Calculated properties

[HSE06] HgAlF4 (C2/m): unit cell volume (24 atoms) = 390.7 Å³
[PBE] NbMn6Ga2Ge4 (P6/mmm): unit cell volume (Z = 1) = 182.7 Å³
[GFN1-xTB (tight binding)] trigonal ordered Si2.5Ge0.5C2 (P3m1, No. 156): unit cell volume = 137.8 Å³, number of atoms in the cell = 10
[PBEsol] cubic CuGaC (F-43m, No. 216): unit cell volume (Z = 4) = 133.0 Å³
[PBEsol] orthorhombic NiSn (Pnma, No. 62): unit cell volume (Z = 4) = 129.8 Å³
[optB88-vdW] orthorhombic ordered Mg0.25Hg0.5Zn0.25Te (Pmm2, No. 25): unit cell volume (8 atoms) = 274.9 Å³, volume per atom = 34.36 Å³
[PBE] orthorhombic Gd2MoO6 (Ccce, No. 68): unit cell volume = 492.8 Å³, number of atoms in the cell = 36, volume per atom = 13.69 Å³
[PBEsol] WMoIrCo4Cu (Pm): unit cell volume (Z = 1) = 95.41 Å³
[r2SCAN] SrCrO3 (P4/mmm): unit cell volume (Z = 2) = 110.9 Å³, volume per atom = 11.09 Å³
[r2SCAN] orthorhombic Er7Ir2Se2 (Imm2, No. 44): unit cell volume (Z = 2) = 528.4 Å³
[PBEsol] Rb2SCl4Br2 (I4/mmm): unit cell volume = 501.7 Å³, number of atoms in the cell = 18
[r2SCAN] cubic Ti3AlH (Pm-3m, No. 221): unit cell volume = 67.15 Å³, number of formula units Z = 1
[PBEsol] monoclinic Ta2AlC (Cm, No. 8): unit cell volume (Z = 2) = 113.0 Å³
[r2SCAN] Nowotny phase Nb5Si3N: unit cell volume (18 atoms) = 261.7 Å³
[HSE06] orthorhombic ZnBe4O5 (Pna2_1, No. 33): unit cell volume (40 atoms) = 306.0 Å³, volume per atom = 7.650 Å³
[PET-OMAD-S (machine-learned potential)] orthorhombic Cu2HgSiS2Se2 (Fmm2, No. 42): unit cell volume (32 atoms) = 650.5 Å³, volume per atom = 20.33 Å³